Simulation summary

At the r2SCAN meta-GGA level, HfV$_{14}$W [Cmmm, orthorhombic] shows an enthalpy of formation of 0.0 eV per atom.
According to OFR2, ordered Cd$_{0.5}$Zn$_{0.5}$Se [P6$_{3}$mc, hexagonal] (remark: doubtful: it includes the strain energy of another functional's geometry) has an enthalpy of formation of -0.7 eV per atom.
Experimentally, LiB3O5 (Pna21) has a formation enthalpy of -2.69 eV/atom (orthorhombic, 298 K). At the HSE06 hybrid DFT level, LBO (LBO) shows an enthalpy of formation of -2.5 eV per atom.
At the MACE-MPA-0 (machine-learned potential) level, MgTaPtAu [P4mm, tetragonal] (3 + 3 superlattice) shows an enthalpy of formation of -0.5 eV per atom.
At the r2SCAN+U level, Mg$_{2}$Ru$_{3}$O$_{8}$ [C2/m, monoclinic] shows an enthalpy of formation of -1.6 eV per atom.
At the r2SCAN meta-GGA level, AgAu$_{5}$Zn$_{3}$ [P6$_{3}$/mcm, hexagonal] shows an enthalpy of formation of -0.2 eV per atom.
At the r2SCAN+U level, ZnNiPuO$_{6}$ [C2/c, monoclinic] shows an enthalpy of formation of -1.7 eV per atom.
At the r2SCAN meta-GGA level, NaAgRhCl$_{6}$ [P-31c, trigonal] shows an enthalpy of formation of -1.0 eV per atom.
According to r2SCAN+rVV10, Ag3AuTe2 [P-1] has an enthalpy of formation of -0.1 eV per atom.
At the r2SCAN meta-GGA level, CaGeSi [C2/m] shows an enthalpy of formation of -0.5 eV per atom.
According to r2SCAN+rVV10, Cu$_{2}$MgI$_{4}$ [I-42m, tetragonal] has an enthalpy of formation of -0.6 eV per atom.
At the DFT (PBEsol) level, Sr$_{2}$Zn$_{2}$In$_{5}$Ga [Amm2, orthorhombic] shows an enthalpy of formation of -0.3 eV per atom.
According to PBE+D3, LaAuSb2 [P4/nmm] has an enthalpy of formation of -0.8 eV per atom.
According to r2SCAN meta-GGA, UPdPt$_{6}$ [P4/mmm, tetragonal] has an enthalpy of formation of -0.5 eV per atom.
At the r2SCAN+U level, Ni$_{2}$In$_{2}$O$_{5}$ [P1, triclinic] shows an enthalpy of formation of -1.6 eV per atom.
According to r2SCAN meta-GGA, CoIr [R-3m, rhombohedral] has an enthalpy of formation of 0.0 eV per atom.
At the r2SCAN+U level, Fe$_{3}$TiV$_{2}$(PO$_{4}$)$_{6}$ [P1, triclinic] shows an enthalpy of formation of -2.4 eV per atom.
At the HSE06 hybrid DFT level, InTaO$_{3}$ [C2/m, monoclinic] shows an enthalpy of formation of -2.3 eV per atom.
According to r2SCAN meta-GGA, Li2ZrGeS4 [P2/m] has an enthalpy of formation of -1.3 eV per atom.
According to HSE06 hybrid DFT, LiCu3 [Pm-3m] has an enthalpy of formation of 0.0 eV per atom.
According to r2SCAN+rVV10, FrTlCl$_{3}$ [R-3, rhombohedral] has an enthalpy of formation of -1.6 eV per atom.
According to r2SCAN meta-GGA, Nb5Ru6Sb [Immm] has an enthalpy of formation of -0.3 eV per atom.
At the r2SCAN meta-GGA level, TiFe6Ge6 [P6/mmm] shows an enthalpy of formation of -0.1 eV per atom.
According to DFT (PBEsol), Hf2TaWCr8 [P-4m2] has an enthalpy of formation of -0.1 eV per atom.